Calculated properties

HSE gives L12 AuPd₃ a softest optical mode frequency at q = 0 (negative if unstable) of 121.8 cm-1.

r2SCAN+SOC predicts that negative charge carriers (e⁻) in NaSn(C₂O₄)F·H₂O (P1̄) (remark: The electrons are so heavy that they may hop rather than move in bands, which the calculation assumes) has a peak relaxation-time-normalized power factor at 300 K of 7.7 ×10¹⁰ W/(m K² s), a peak relaxation-time-normalized power factor at 600 K of 7.7 ×10¹⁰ W/(m K² s) and a peak relaxation-time-normalized power factor at 900 K of 6.9 ×10¹⁰ W/(m K² s).

HSE predicts that a neutral Bi vacancy defect in BaCuBiAs (P4/nmm) (relative to the pure elements, supercell of 32 atoms) (remark: doubtful: it includes the strain energy of another functional's geometry) has a defect formation energy of 0.64 eV.

r2SCAN+rVV10 gives NaGeAsSe₃ (P2₁/m) a m_dh* of 1.5 mₑ, a N_V (300 K) of 4.6e+19 cm^-3 and a ΔE(VB1–VB2) of 0.34 eV.

r2SCAN+rVV10 gives tetragonal AgGaS₂(101) covered by bcc Cr(100) a minimum interfacial distance of 2.32 Å and an interface dipole of -1.10 eV.

r2SCAN with HSE06 band edges predicts that a N-for-O substitution in Y₃O₄Br (Cmcm) (on the 8f position with (x, y, z) = (0, 0.27, 0.09)) has a ZPL position for electron capture by a center of charge 0 of 3.46 eV, a relaxation energy E_rel (electron capture, initial charge 0) of 0.99 eV, an average vibrational quantum for electron capture by a centre of charge 0 of 44 meV, a lower limit on the Huang–Rhys factor for electron capture by a center of charge 0 of 22.2 and a photoluminescence peak energy for radiative recombination of a conduction-band electron with the defect in charge state 0 of 2.47 eV.

r²SCAN gives Mg₄Ag₂In₅ (P2/m) a bulk modulus of 54 GPa.

r2SCAN+rVV10 gives Sn₂TeS₆ (P3̄1m) an electron effective mass m* of 0.66 mₑ.

HSE predicts that C₁₄H₁₂ClCuN₂O₄ (C2/c) has a computed energy gap of 2.28 eV.

r2SCAN+rVV10 gives RhPoCl (C2/m) an electron effective mass m* of 0.46 mₑ.

r²SCAN gives Ca₂RhAu (P4/mmm) an Im ε_inter at ħω = 3 eV of 5.3 and an Im ε_inter at ħω = 5 eV of 5.3.

GGA-PBEsol gives LuIr₄Au (F4̄3m) a softest optical mode frequency at q = 0 (negative if unstable) of -55.99 cm-1.

r2SCAN+rVV10 predicts that tetragonal ZnSnAs₂(110) covered by rhombohedral RbTmS₂(101̄4) has a work of separation per unit area of 0.56 J m⁻², a minimum interfacial distance of 2.45 Å and an interface dipole of -1.36 eV.

r²SCAN predicts that CuAuZn₂ (Pmmn) has an electric field gradient V_zz at Cu of -1.51 ×10²¹ V/m², a Cu quadrupolar asymmetry parameter η_Q of 0.74, an absolute value of eQV_zz/h at the copper nucleus of 8.03 MHz, a frequency of the uppermost Cu NQR line of 4.37 MHz, an electric field gradient V_zz at Zn of 0.38 ×10²¹ V/m² and a Zn quadrupolar asymmetry parameter η_Q of 0.35.

r²SCAN predicts that B2 MnNi (Pm3̄m) (remark: without LO-TO splitting) has a maximum zone-center phonon frequency (no LO-TO splitting) of 262 cm-1.

HSE06+D3 predicts that SbAsSe₃ (Pnma) has a computed energy gap of 0.86 eV.